First-principles data

Compound & Space group & Case & Method & Remark & Result \\
\hline
ScCoIrGa & No. 216 & - & DFT (r2SCAN) & - & density of electronic states at εF 0.28 per eV per atom \\
CsAgYBr6 & No. 5 & - & r2SCAN+rVV10 & - & nearest-neighbour bond length d(Ag–Br) 2.60 Å; nearest-neighbour bond length d(Y–Br) 2.72 Å; nearest-neighbour bond length d(Cs–Br) 3.53 Å \\
TaVAl6 & P4/mmm & - & DFT (LDA) & - & ΔHf -0.31 eV per atom \\
SrCuRuO6 & No. 5 & - & DFT (r2SCAN) & - & net magnetic moment μ 0.11 μB per atom \\
Pm-3m YZn(111) on R-3m Sb(0001) & - & - & r2SCAN+rVV10 & - & work of separation W_sep 2.16 J m-2; smallest cross-interface atomic separation 2.85 Å; Φ(YZn) − Φ(Sb) -1.71 eV \\
CdBeO2 & No. 122 & - & DFT (r2SCAN) & - & B/G 2.51; longitudinal wave speed cL 6.18 km s⁻¹; sound velocity vT (shear mode) 3.15 km s⁻¹; vm 3.53 km s⁻¹; Debye temp. 483 K; minimum lattice thermal conductivity 1.5 W m⁻¹ K⁻¹ \\
MgPd8P2 & No. 12 & - & DFT (r2SCAN) & - & calculated VBM–CBM gap 0.00 eV \\
Ba2Ca2Bi2Se & No. 139 & free carriers (electrons) & HSE06 + SOC & - & Seebeck coefficient (1e+18 cm⁻³ doping, 600 K) -365 μV K⁻¹; Seebeck coefficient (1e+19 cm⁻³ doping, 600 K) -248 μV K⁻¹; Seebeck coefficient (1e+20 cm⁻³ doping, 600 K) -102 μV K⁻¹ \\
Sc2NiAl3 & R-3m & - & DFT-PBEsol & without LO-TO splitting & highest Γ-point phonon frequency 453 cm-1 \\
aluminum metaphosphate & No. 165 & - & hybrid DFT (HSE06) & - & calculated smallest direct gap 7.79 eV; calculated band-gap energy (incl. SOC) 7.76 eV \\
cubic Laves phase LuAl2 & - & - & DFT (r2SCAN) & - & C_abs/V of a small sphere in water (400–700 nm) 11 μm²/μm³; C_abs/V of a small sphere in water (700–1350 nm) 3.9 μm²/μm³ \\
LaPd4In2Al & No. 166 & - & DFT (r2SCAN) & - & bulk resistivity times mean free path along the axis where the product is largest 26.2 ×10⁻¹⁶ Ω m² \\
cesium hexafluorobismuthate & No. 148 & Sn on the Bi site (SnBi) & hybrid DFT (HSE06) & further charges may be stable & (0/1-) acceptor level above the valence band 2.31 eV; (0/1-) acceptor level below the conduction band 3.09 eV \\
MgZn4Se5 & No. 82 & - & r2SCAN+D4+SOC & - & orientationally averaged effective hole mass (harmonic average) 0.315 m₀ \\
Ag8Te3Se & P1 & holes & r2SCAN + SOC & The undoped crystal's own electrons and holes change the coefficient by 10 μV/K or more up to 10¹⁹ per cm³ at 600 K and up to 10²⁰ at 900 K, and the second set's often at heavier doping and lower temperature too. Those values, of which some even have their sign reversed, hang on the gap, and on giving electrons and holes the same relaxation time. r2SCAN usually makes a gap too narrow. HSE06 gives these bands a gap of 0.56 eV & Seebeck coefficient (1e+18 cm⁻³ doping, 900 K) -107 μV K⁻¹; Seebeck coefficient (1e+19 cm⁻³ doping, 900 K) -20 μV K⁻¹; Seebeck coefficient (1e+20 cm⁻³ doping, 900 K) 252 μV K⁻¹; Seebeck coefficient (1e+21 cm⁻³ doping, 900 K) 106 μV K⁻¹ \\
CuAu-type NbIr & - & As on the Ir site (AsIr), 1 out of 16 & DFT (r2SCAN) & - & density of states N(E) averaged over approximately EF ± 0.4 eV 0.721 states/eV per atom \\
yttrium fluoride & No. 165 & Zr on the Y site (ZrY) & r2SCAN with HSE06 band edges & - & free-to-bound emission linewidth at 300 K (hole capture in charge state 0) 0.82 eV \\
ThNI & P4/nmm & - & r2SCAN+D3(BJ) & - & lowest optical phonon frequency at Γ (imaginary shown as negative) 61.05 cm-1 \\
RbTl2RuF8 & No. 10 & - & hybrid DFT (HSE06) & - & calculated VBM–CBM gap 1.15 eV \\
ZrMoSi4C6 & No. 25 & neutral C-on-Si antisite (CSi) (site 3 of 4), supercell of 48 atoms & DFT-PBEsol & - & density of states N(E) averaged over approximately EF ± 0.4 eV 0.211 states/eV per atom \\
BeAg2SiSe4 & No. 82 & Br on the Se site (BrSe), 1 out of 16 & hybrid DFT (HSE06) & - & calculated maximum bandgap in the neighbourhood of the Fermi energy 1.154 eV; calculated energy gap between occupied and unoccupied states 1.154 eV; cell spin magnetic moment 1 μ_B; highest spin magnetic moment among all atomic sites 0.295 μ_B \\
RbLiZrS3 & P21/m & - & DFT (r2SCAN) & - & main component Vzz of the EFG tensor at Rb -3.70 ×10²¹ V/m²; quadrupole asymmetry parameter for rubidium 0.83; magnitude of the Rb quadrupole coupling constant 11.9 MHz; highest Rb NQR frequency 6.62 MHz; main component Vzz of the EFG tensor at Li 0.022 ×10²¹ V/m²; quadrupole asymmetry parameter for lithium 0.74 \\
Li3CrO4Cl & No. 129 & - & hybrid DFT (HSE06) & - & calculated smallest direct gap 3.98 eV; calculated band-gap energy (incl. SOC) 3.98 eV \\
Ti4Fe8Sn3Sb & No. 221 & - & DFT (r2SCAN) & - & atomic volume 14.3 A^3/atom \\